Simulation summary

Crystal, Symmetry, Functional, Volume of the unit cell [Å³], Number of atoms in the cell
CIF3, Cmc21, PBEsol+D3, 372.1, 20